DFT results

Task: estimate the r2SCAN + spin-orbit coupling result for holes in FeSi-type cobalt monosilicide (remark: The undoped crystal's own electrons and holes change the coefficient by 10 μV/K or more up to 10²¹ per cm³ at 300 K, up to 10²¹ at 600 K and up to 10²¹ at 900 K, and the second set's often at heavier doping and lower temperature too. Those values, of which some even have their sign reversed, hang on the overlap, and on giving electrons and holes the same relaxation time. HSE06 gives these bands no gap).
Answer: 300 K Seebeck coefficient when doped to 1e+18 carriers per cubic centimeter 10 μV/K, 300 K Seebeck coefficient when doped to 1e+19 carriers per cubic centimeter 11 μV/K, 300 K Seebeck coefficient when doped to 1e+20 carriers per cubic centimeter 21 μV/K and 300 K Seebeck coefficient when doped to 1e+21 carriers per cubic centimeter 73 μV/K

Q: What does HSE06 + spin-orbit coupling give for electrons in monoclinic CaMg$_{3}$O$_{12}$Si$_{4}$ [C2]?
A: The 300 K Seebeck coefficient when doped to 1e+18 carriers per cubic centimeter is -394 μV/K, the 300 K Seebeck coefficient when doped to 1e+19 carriers per cubic centimeter is -204 μV/K and the 300 K Seebeck coefficient when doped to 1e+20 carriers per cubic centimeter is -64 μV/K.

Task: estimate the r2SCAN + spin-orbit coupling result for holes in Bi2Ti2O7 [Fd-3m].
Answer: 300 K Seebeck coefficient when doped to 1e+18 carriers per cubic centimeter 826 μV/K, 300 K Seebeck coefficient when doped to 1e+19 carriers per cubic centimeter 628 μV/K, 300 K Seebeck coefficient when doped to 1e+20 carriers per cubic centimeter 429 μV/K and 300 K Seebeck coefficient when doped to 1e+21 carriers per cubic centimeter 230 μV/K

Q: What does r2SCAN + spin-orbit coupling give for holes in tetragonal Ba$_{5}$PtSe$_{4}$ [I4/mmm] (remark: The undoped crystal's own electrons and holes change the coefficient by 10 μV/K or more up to 10¹⁸ per cm³ at 900 K, and the second set's often at heavier doping and lower temperature too. Those values hang on the gap, and on giving electrons and holes the same relaxation time. r2SCAN usually makes a gap too narrow)?
A: The 300 K Seebeck coefficient when doped to 1e+18 carriers per cubic centimeter is 583 μV/K, the 300 K Seebeck coefficient when doped to 1e+19 carriers per cubic centimeter is 387 μV/K, the 300 K Seebeck coefficient when doped to 1e+20 carriers per cubic centimeter is 208 μV/K and the 300 K Seebeck coefficient when doped to 1e+21 carriers per cubic centimeter is 97 μV/K.